- Sr2Ni4GeAs3 (P-4m2): DFT-r2SCAN energy above hull 42 meV/atom, cohesive energy 4.13 eV/atom, states at Fermi level 0.58 per eV per atom, unenhanced Sommerfeld coefficient 13.7 mJ/(mol K²), density 6.87 g/cm³
- SrRu<sub>2</sub>GeP (No. 107): PBEsol+DMFT electronic heat capacity coefficient γ 5.705 mJ/(mol K²)
- MnZn5 (Amm2): DFT-r2SCAN energy above hull 35 meV/atom, cohesive energy 1.80 eV/atom, states at Fermi level 0.39 per eV per atom, unenhanced Sommerfeld coefficient 5.46 mJ/(mol K²), density 7.49 g/cm³
- Ti<sub>4</sub>Ta<sub>2</sub>In<sub>3</sub>N<sub>3</sub> (No. 15): DFT-r2SCAN energy above hull 64 meV/atom, cohesive energy 5.69 eV/atom, states at Fermi level 0.48 per eV per atom, unenhanced Sommerfeld coefficient 13.6 mJ/(mol K²), density 8.93 g/cm³, formation energy with spin-orbit coupling -1.002 eV/atom
- Y3Ni4Zn2 (Amm2): r2SCAN+rVV10, harmonic, at constant volume harmonic heat capacity at 298 K by r2SCAN 216.0 J/(mol K)
- LaIr2GaP (P4/nmm): DFT-r2SCAN energy above hull 23 meV/atom, cohesive energy 5.86 eV/atom, states at Fermi level 0.57 per eV per atom, unenhanced Sommerfeld coefficient 6.70 mJ/(mol K²), density 11.73 g/cm³, formation energy with spin-orbit coupling -0.972 eV/atom
- TaCr2B4 (Immm): PBEsol+DMFT electronic heat capacity coefficient γ 19.215 mJ/(mol K²)
- Ta<sub>2</sub>Rh<sub>5</sub>Ge (No. 55): DFT-r2SCAN energy above hull 13 meV/atom, cohesive energy 6.49 eV/atom, states at Fermi level 0.66 per eV per atom, unenhanced Sommerfeld coefficient 12.40 mJ/(mol K²), density 13.48 g/cm³, formation energy with spin-orbit coupling -0.622 eV/atom
- Li2CoSiO4 (Pna21): r2SCAN+U isochoric heat capacity (50 K) 12.8 J/(mol K), isochoric heat capacity (100 K) 42.4 J/(mol K), isochoric heat capacity (200 K) 100.0 J/(mol K), isochoric heat capacity (298 K) 136.0 J/(mol K), isochoric heat capacity (600 K) 177.6 J/(mol K), isochoric heat capacity (1000 K) 191.2 J/(mol K)
- CaIn<sub>3</sub>Pd<sub>4</sub> (No. 229): PET-OMAD-S (machine-learned potential) mean linear thermal expansion coefficient at 300 K 18.01 10⁻⁶/K, mean Grüneisen parameter at 300 K 2.634, heat capacity at constant pressure at 300 K 201.60 J/(mol K), entropy at 298.15 K 336.72 J/(mol K)
- BaBiF7 (Pa-3): DFT-r2SCAN vibrational entropy (50 K) 29.7 J/(mol K), vibrational entropy (100 K) 81.9 J/(mol K), vibrational entropy (200 K) 175.5 J/(mol K), vibrational entropy (298 K) 247.5 J/(mol K), vibrational entropy (600 K) 391.5 J/(mol K), vibrational entropy (1000 K) 503.1 J/(mol K)
- C54 TiGe2 (Fddd): PBEsol+DMFT electronic heat capacity coefficient γ 2.865 mJ/(mol K²)
- Zn<sub>2</sub>SiS<sub>4</sub> (No. 121): DFT-r2SCAN vibrational entropy (50 K) 17.5 J/(mol K), vibrational entropy (100 K) 56.7 J/(mol K), vibrational entropy (200 K) 130.2 J/(mol K), vibrational entropy (298 K) 186.2 J/(mol K), vibrational entropy (600 K) 298.2 J/(mol K), vibrational entropy (1000 K) 385.7 J/(mol K)
- VCo<sub>3</sub> (1 1 1) surface (No. 221), 4.0 Å film: PBEsol+DMFT electronic heat capacity coefficient γ 32.516 mJ/(mol K²)
- Mo<sub>3</sub>Bi (No. 223): DFT-PBEsol lowest optical phonon at the zone centre (negative if imaginary) 68.55 cm⁻¹, mean linear thermal expansion coefficient at 300 K 8.250 10⁻⁶/K, mean Grüneisen parameter at 300 K 2.251, heat capacity at constant pressure at 300 K 98.68 J/(mol K), entropy at 298.15 K 140.72 J/(mol K)
- SrLaPd4In2 (P-6m2): DFT-r2SCAN energy above hull 14 meV/atom, cohesive energy 4.13 eV/atom, states at Fermi level 0.46 per eV per atom, unenhanced Sommerfeld coefficient 8.72 mJ/(mol K²), density 8.03 g/cm³
- BaSrCu2P2 (P-3m1): DFT-r2SCAN energy above hull 2 meV/atom, cohesive energy 3.99 eV/atom, states at Fermi level 0.12 per eV per atom, unenhanced Sommerfeld coefficient 1.68 mJ/(mol K²), density 5.21 g/cm³
- AcCdPO (No. 129): r2SCAN, harmonic, at constant volume harmonic heat capacity at 298 K by r2SCAN 90.8 J/(mol K)
- Co<sub>4</sub>NiAg<sub>3</sub> (No. 166): PBEsol+DMFT electronic heat capacity coefficient γ 379.68 mJ/(mol K²)
- ordered LaNiSb<sub>0.5</sub>As<sub>0.5</sub> (No. 187): DFT-r2SCAN energy above hull 71 meV/atom, cohesive energy 4.82 eV/atom, states at Fermi level 0.38 per eV per atom, unenhanced Sommerfeld coefficient 2.70 mJ/(mol K²), density 7.36 g/cm³, formation energy with spin-orbit coupling -1.054 eV/atom
- MgNi<sub>2</sub>O<sub>3</sub> (No. 164): r2SCAN+U vibrational entropy (50 K) 1.8 J/(mol K), vibrational entropy (100 K) 15.0 J/(mol K), vibrational entropy (200 K) 58.8 J/(mol K), vibrational entropy (298 K) 100.8 J/(mol K), vibrational entropy (600 K) 192.0 J/(mol K), vibrational entropy (1000 K) 265.2 J/(mol K)
- ordered LaNiGe<sub>0.5</sub>Si<sub>0.5</sub> (No. 187): DFT-r2SCAN energy above hull 46 meV/atom, cohesive energy 5.02 eV/atom, states at Fermi level 0.98 per eV per atom, unenhanced Sommerfeld coefficient 6.93 mJ/(mol K²), density 6.56 g/cm³
- MgAgGa<sub>2</sub> (No. 15): DFT-r2SCAN energy above hull 93 meV/atom, cohesive energy 2.60 eV/atom, states at Fermi level 0.30 per eV per atom, unenhanced Sommerfeld coefficient 2.80 mJ/(mol K²), density 6.00 g/cm³
- LaMg<sub>9</sub>Al<sub>2</sub> (No. 141): DFT-r2SCAN energy above hull 61 meV/atom, cohesive energy 2.28 eV/atom, states at Fermi level 0.52 per eV per atom, unenhanced Sommerfeld coefficient 14.8 mJ/(mol K²), density 2.47 g/cm³
- monoclinic lanthanum oxyorthosilicate (La2SiO5): DFT-r2SCAN vibrational entropy (50 K) 13.6 J/(mol K), vibrational entropy (100 K) 47.2 J/(mol K), vibrational entropy (200 K) 113.6 J/(mol K), vibrational entropy (298 K) 168.0 J/(mol K), vibrational entropy (600 K) 284.8 J/(mol K), vibrational entropy (1000 K) 381.6 J/(mol K)
- Ba2Ca (R-3m): DFT-r2SCAN energy above hull 15 meV/atom, cohesive energy 2.04 eV/atom, states at Fermi level 0.59 per eV per atom, unenhanced Sommerfeld coefficient 4.17 mJ/(mol K²), density 2.96 g/cm³
- Ce5AmP6 (C2/m): r2SCAN+rVV10 energy above hull 0.0 meV/atom, cohesive energy 5.48 eV/atom, states at Fermi level 1.69 per eV per atom, unenhanced Sommerfeld coefficient 47.9 mJ/(mol K²), density 6.20 g/cm³, formation energy with spin-orbit coupling -1.685 eV/atom
- NbP (niobium phosphide) (No. 187): DFT-r2SCAN isochoric heat capacity (50 K) 4.2 J/(mol K), isochoric heat capacity (100 K) 18.2 J/(mol K), isochoric heat capacity (200 K) 36.2 J/(mol K), isochoric heat capacity (298 K) 42.8 J/(mol K), isochoric heat capacity (600 K) 48.0 J/(mol K), isochoric heat capacity (1000 K) 49.2 J/(mol K)
- Fe<sub>13</sub>Si<sub>3</sub> (No. 38): DFT-r2SCAN energy above hull 57 meV/atom, cohesive energy 4.78 eV/atom, states at Fermi level 0.47 per eV per atom, unenhanced Sommerfeld coefficient 17.6 mJ/(mol K²), density 7.27 g/cm³
- GaSb (R-3m): DFT-PBEsol lowest optical phonon at the zone centre (negative if imaginary) 36.65 cm⁻¹, mean linear thermal expansion coefficient at 300 K 7.138 10⁻⁶/K, thermal expansion coefficient across the c axis at 300 K 7.211 10⁻⁶/K, thermal expansion coefficient along the c axis at 300 K 6.992 10⁻⁶/K, mean Grüneisen parameter at 300 K 0.776, heat capacity at constant pressure at 300 K 48.02 J/(mol K); vs experiment: GaSb (F-43m): Grüneisen parameter 0.75 (high-temperature value, thermal expansion), heat capacity 48.5 J/(mol K) (298.15 K); GaSb (cubic, F-43m): linear thermal expansion coefficient 6.1 10⁻⁶/K (single crystal, 300 K); GaSb (zincblende, F-43m): linear thermal expansion coefficient 6.9 10⁻⁶/K (300 K)
- chalcopyrite zinc silicon nitride (ZnSiN2): DFT-r2SCAN isochoric heat capacity (50 K) 5.6 J/(mol K), isochoric heat capacity (100 K) 20.4 J/(mol K), isochoric heat capacity (200 K) 44.8 J/(mol K), isochoric heat capacity (298 K) 62.4 J/(mol K), isochoric heat capacity (600 K) 86.4 J/(mol K), isochoric heat capacity (1000 K) 94.4 J/(mol K)
- CaLaPt<sub>8</sub>B<sub>2</sub> (No. 191): DFT-r2SCAN energy above hull 0.0 meV/atom, cohesive energy 6.17 eV/atom, states at Fermi level 0.30 per eV per atom, unenhanced Sommerfeld coefficient 8.4 mJ/(mol K²), density 14.87 g/cm³, formation energy with spin-orbit coupling -0.818 eV/atom